First-principles data

1. triclinic Bi<sub>6</sub>Ti<sub>3</sub>TeO<sub>18</sub> [P1], titanium vacancy (VTi), site 1a at 0.36 0.04 0.78, in the growth that favours it most: r2SCAN with HSE06 band edges charge-state +1 formation energy (E<sub>F</sub> at the VB maximum) 3.67 eV, charge-state 0 formation energy (E<sub>F</sub> at the VB maximum) 4.54 eV, charge-state -1 formation energy (E<sub>F</sub> at the VB maximum) 5.97 eV, charge-state -2 formation energy (E<sub>F</sub> at the VB maximum) 7.45 eV, charge-state -3 formation energy (E<sub>F</sub> at the VB maximum) 9.04 eV, charge-state -4 formation energy (E<sub>F</sub> at the VB maximum) 10.44 eV
2. sulvanite Cu3NbS4 [P-43m], interstitial Cu, in the growth that favours it most: r2SCAN with HSE06 band edges charge-state +1 formation energy (E<sub>F</sub> at the VB maximum) -0.51 eV, charge-state 0 formation energy (E<sub>F</sub> at the VB maximum) 1.49 eV
3. orthorhombic ordered W<sub>0.5</sub>Mo<sub>0.5</sub>S<sub>2</sub> [Amm2], native molybdenum interstitial (Mo<sub>i</sub>), in the growth that favours it most: r2SCAN+rVV10 with HSE06 band edges charge-state -3 formation energy (E<sub>F</sub> at the VB maximum) 9.15 eV
4. monoclinic Tl<sub>3</sub>BS<sub>3</sub> [P2<sub>1</sub>/m], substitutional beryllium on the boron site (BeB), in the growth that favours it most: r2SCAN with HSE06 band edges (remark: further charges may be stable) charge-state +1 formation energy (E<sub>F</sub> at the VB maximum) 1.00 eV, charge-state -1 formation energy (E<sub>F</sub> at the VB maximum) 1.24 eV
5. trigonal SrMg<sub>2</sub>S<sub>3</sub> [P-3m1], substitutional aluminum on the magnesium site (AlMg), in the growth that favours it most: r2SCAN with HSE06 band edges (remark: further charges may be stable) charge-state +1 formation energy (E<sub>F</sub> at the VB maximum) -1.51 eV, charge-state -1 formation energy (E<sub>F</sub> at the VB maximum) 5.25 eV
6. sillenite-type Bi<sub>12</sub>SiO<sub>20</sub>, substitutional nickel on the bismuth site (NiBi), in the growth that favours it most: r2SCAN with HSE06 band edges charge-state +1 formation energy (E<sub>F</sub> at the VB maximum) 1.73 eV, charge-state 0 formation energy (E<sub>F</sub> at the VB maximum) 1.95 eV, charge-state -1 formation energy (E<sub>F</sub> at the VB maximum) 3.14 eV, charge-state -2 formation energy (E<sub>F</sub> at the VB maximum) 6.05 eV, charge-state -3 formation energy (E<sub>F</sub> at the VB maximum) 9.28 eV
7. cubic Ag<sub>3</sub>AuSe<sub>2</sub> [I4<sub>1</sub>32], substitutional arsenic on the selenium site (AsSe), in the growth that favours it most: r2SCAN with HSE06 band edges charge-state 0 formation energy (E<sub>F</sub> at the VB maximum) 1.16 eV, charge-state -1 formation energy (E<sub>F</sub> at the VB maximum) 1.32 eV
8. gamma-Mg<sub>2</sub>GeO<sub>4</sub>, germanium antisite on the magnesium site (GeMg), in the growth that favours it most: r2SCAN with HSE06 band edges (remark: further charges may be stable) charge-state +2 formation energy (E<sub>F</sub> at the VB maximum) -5.25 eV, charge-state +1 formation energy (E<sub>F</sub> at the VB maximum) -1.14 eV, charge-state 0 formation energy (E<sub>F</sub> at the VB maximum) 2.73 eV
9. tetragonal SrZnAsF [P4/nmm], substitutional oxygen on the fluorine site (OF), in the growth that favours it most: r2SCAN with HSE06 band edges charge-state -1 formation energy (E<sub>F</sub> at the VB maximum) 0.56 eV
10. orthorhombic Na<sub>3</sub>AgO<sub>2</sub> [Ibam], oxygen vacancy (VO), in the growth that favours it most: r2SCAN with HSE06 band edges (remark: further charges may be stable) charge-state +2 formation energy (E<sub>F</sub> at the VB maximum) 1.49 eV, charge-state +1 formation energy (E<sub>F</sub> at the VB maximum) 1.39 eV, charge-state 0 formation energy (E<sub>F</sub> at the VB maximum) 2.23 eV
11. tetragonal Sr<sub>2</sub>InTaO<sub>6</sub> [I4/m], substitutional titanium on the tantalum site (TiTa), in the growth that favours it most: r2SCAN with HSE06 band edges (remark: further charges may be stable; The perfect crystal gains by a distortion that a defect or a carrier set off in another calculation, so it is probably unstable at 0 K, and these numbers are for the undistorted form) charge-state +1 formation energy (E<sub>F</sub> at the VB maximum) 0.49 eV, charge-state 0 formation energy (E<sub>F</sub> at the VB maximum) 1.47 eV, charge-state -1 formation energy (E<sub>F</sub> at the VB maximum) 2.66 eV, charge-state -2 formation energy (E<sub>F</sub> at the VB maximum) 8.07 eV
12. tetragonal SrBiS<sub>2</sub>F [P4/nmm], strontium vacancy (VSr), in the growth that favours it most: r2SCAN+rVV10 with HSE06 band edges (remark: further charges may be stable; By its imaginary polar vibration the perfect crystal would distort at 0 K, and these numbers are for the undistorted form) charge-state +4 formation energy (E<sub>F</sub> at the VB maximum) 0.69 eV, charge-state +2 formation energy (E<sub>F</sub> at the VB maximum) 2.26 eV, charge-state +1 formation energy (E<sub>F</sub> at the VB maximum) 3.25 eV, charge-state 0 formation energy (E<sub>F</sub> at the VB maximum) 3.56 eV, charge-state -2 formation energy (E<sub>F</sub> at the VB maximum) 4.40 eV